DFT results

Bi3Ir3O11 (space group Pn-3), 193Ir Mössbauer spectrum by DFT (r2SCAN) => isomer shift against Ir metal (Ir) -0.78 mm/s
Sr2IrSi3 (space group Fmmm), 193Ir Mössbauer spectrum by DFT (r2SCAN) => isomer shift against Ir metal (Ir) 0.85 mm/s
RbAgIrF6 (space group #5), 193Ir Mössbauer effect by DFT (r2SCAN) => isomer shift against Ir metal (Ir) -1.71 mm/s
LiBi2IrO6 (space group #14), 193Ir Mössbauer effect by DFT (r2SCAN) => isomer shift against Ir metal (Ir) -0.13 mm/s
Ba6IrPdAu2 (space group #146), 193Ir Mössbauer effect by DFT (r2SCAN) => isomer shift against Ir metal (Ir) 3.02 mm/s
NiIr2F8 (space group #12), 193Ir Mössbauer effect by DFT (r2SCAN) => isomer shift against Ir metal (Ir) -1.54 mm/s
Mg8Ir2Bi3 (space group #65), 193Ir Mössbauer effect by DFT (r2SCAN) => isomer shift against Ir metal (Ir) 0.49 mm/s